DFT-r2SCAN gives Cs$_2$LiWAsSe$_3$ in Cc a volume of the conventional unit cell of 1124 Å³ and a number of formula units Z of 4. PBE+D3(BJ) predicts that CdSiN$_2$ in R3m has a volume of the unit cell (hexagonal axes, Z = 3) of 146.4 Å³. PET-MAD-S 1.6 (machine-learned potential) predicts that Ba$_2$ScBiO$_6$ in Fm$\bar{3}$m has a unit-cell volume of 589.5 Å³ and a number of atoms in the cell of 40. HSE06+D3 predicts that C$_{10}$H$_{10}$Au$_2$Cl$_2$N$_2$Se$_2$ in P$\bar{1}$ has a unit cell volume (Z = 2) of 789.2 Å³. rev-vdW-DF2 gives Zr$_3$SSe$_5$ in Cm a volume of the conventional unit cell (18 atoms) of 445.1 Å³. PBE+D2 predicts that NaCl-type CuI has a volume of the unit cell of 178.6 Å³ and a number of atoms in the cell of 8. r2SCAN+rVV10 predicts that Cs$_3$Si$_2$Cl$_{11}$ in P$\bar{4}$2m has a unit-cell volume (16 atoms) of 521.8 Å³ and a volume per atom of 32.61 Å³. r2SCAN+U predicts that quadruple perovskite SrCu3Fe4O12 in Im-3 has a conventional cell volume of 402.8 Å³ and a number of atoms in the cell of 40. DFT-r2SCAN gives Rb$_2$AlF$_5$ in P4/mmm a conventional cell volume of 144.2 Å³ and a number of formula units Z of 1. DFT-r2SCAN predicts that K$_2$AgAl$_3$F$_{12}$ in R$\bar{3}$m has a cell volume V (hexagonal axes) of 727.9 Å³ and a number of atoms in the cell of 54. PBEsol+U predicts that PbMgS$_2$ in P3m1 has a unit cell volume (4 atoms) of 111.0 Å³. r2SCAN+SOC predicts that ZrHf2S in Cmcm has a unit cell volume (16 atoms) of 303.6 Å³.